DFT results

At the r2SCAN+rVV10 shifted to the HSE06 gap level, RbInICl (space group R3m) shows an onset of direct absorption at 1 per μm of 3.47 eV, a calculated onset above band gap of 0.11 eV, an onset of direct absorption at 10 per μm of 4.03 eV, a direct absorption at 589 nm of 0.00 per μm and an efficiency of an ideal solar cell 0.5 μm thick by direct absorption of 1.3 %.
According to r2SCAN shifted to the HSE06 gap, RbCuHF6 (space group P1) has an onset of direct absorption at 1 per μm of 3.09 eV, a calculated onset above band gap of 0.00 eV, an onset of direct absorption at 10 per μm of 3.26 eV, a direct absorption at 589 nm of 0.00 per μm and an efficiency of an ideal solar cell 0.5 μm thick by direct absorption of 3.5 %.
At the r2SCAN shifted to the HSE06 gap level, Ag3TiF7 (space group R3m) shows an onset of direct absorption at 1 per μm of 3.58 eV, a calculated onset above band gap of 0.20 eV, an onset of direct absorption at 10 per μm of 4.19 eV, a direct absorption at 589 nm of 0.00 per μm and an efficiency of an ideal solar cell 0.5 μm thick by direct absorption of 1.0 %.
According to r2SCAN shifted to the HSE06 gap, orthorhombic YTaO4 (space group #36) has an onset of direct absorption at 1 per μm of 5.43 eV, a calculated onset above band gap of 0.26 eV, an onset of direct absorption at 10 per μm of 5.84 eV, a direct absorption at 589 nm of 0.00 per μm and an efficiency of an ideal solar cell 0.5 μm thick by direct absorption of 0.0 %.